First-principles data

Compound, Space group, System, Method, Remark, Result, measured
Rb2BiCl3F2, P21/m, -, r²SCAN+rVV10, without LO-TO splitting, highest Γ-point phonon frequency 401 cm-1, -
ZrSi2S6, C2/m, -, vdW-DF-cx, -, mass per unit volume 2.95 g/cm³; DOS at E_F 0.185 per eV per atom, -
Sr2Cu2CoO2Se2, I4/mmm, -, r²SCAN, -, magnetic moment 0.00 μB/atom, -
AgPdF6, P-1, -, PBE, -, mass per unit volume 4.66 g/cm³; ΔE vs. competing phases -63 meV/atom; E_coh per atom 2.88 eV/atom, -
Pb2OS, C2/m, -, r²SCAN+rVV10, -, formation energy from the elements -0.93 eV/atom, -
needle-like SrHfSe3, Pnma, -, r²SCAN+D3, -, formation energy from the elements -1.89 eV/atom, -
thallium mercury iodide (TlHgI3), Pnma, -, r²SCAN+rVV10, -, mass per unit volume 6.86 g/cm³; ΔE vs. competing phases 17 meV/atom; E_coh per atom 1.98 eV/atom, -
manganese titanium bromide (MnTiBr4), P-3m1, -, r²SCAN+U+rVV10, -, formation energy from the elements -1.36 eV/atom, -
ZrGeC2, R3m, -, r²SCAN, doubtful, hole effective mass (harmonic mean over directions) 0.988 m_e, -
lanthanum palladium antimonide (LaPdSb), P63mc, (20-23) facet, r²SCAN+rVV10, -, surface formation energy 1.22 J m⁻², -
tetragonal PbTiO3, P4mm, -, HSE06, -, calculated band-gap energy 2.90 eV, -
cesium silver zirconium selenide (Cs2Ag2ZrSe4), C222, -, HSEsol, -, magnetic moment 0.00 μB/atom, -
BaV2O6, C2/m, -, r²SCAN+rVV10, without LO-TO splitting, highest Γ-point phonon frequency 946 cm-1, -
RhPtAgAl3 intermetallic, P4mm, -, PET-OMat-S (machine-learned potential), -, elastic constant C44 64.93 GPa; Poisson's ratio from the Hill-averaged bulk and shear moduli 0.386, -
yttrium iron silicide (YFeSi), P4/nmm, -, r²SCAN, -, mass per unit volume 5.23 g/cm³; ΔE vs. competing phases 55 meV/atom; DOS at E_F 0.69 per eV per atom, -
B2 LuAu, Pm-3m, -, PBE, -, magnetic moment 0.00 μB/atom, -
cobalt metagermanate, R3c, -, r²SCAN+U, -, magnetic moment 0.00 μB/atom, -
CaCdSn2 intermetallic, P4/mmm, "wavelength: 532, thickness: 10", "PBEsol, from the optical spectrum", -, ħω_p (Drude) 7.01 eV, -
titanium dioxide, P3221, -, PBEsol+U, doubtful, hole effective mass (harmonic mean over directions) 1.732 m_e, "TiO2 (anatase, I41/amd): hole mass = 0.8 m_e (298 K)"
antifluorite lithium selenide, -, +1% uniaxial strain along [111], WC, -, calculated band-gap energy 2.80 eV, -
Na5Hg3, P63/mcm, -, r²SCAN+rVV10, -, atomic volume 26.5 Å³/atom, -
NbNBr, -, "2D sheet, two layers, parallel, Br over N", LDA, -, N(E) within ~0.2 eV of E_F 1.224 states/eV per atom, -
beryllium aluminum selenide (BeAl2Se4), I-4, -, HSEsol, -, calculated band-gap energy 3.14 eV, -
scandium indium nitride (ScInN2), R-3m, -, PBEsol, -, m_e* 0.69 m_e, -